{"formula": "IrRu3", "sg": "Pmmm", "xc": "r2SCAN", "unit cell volume (4 atoms) [Å³]": 54.79}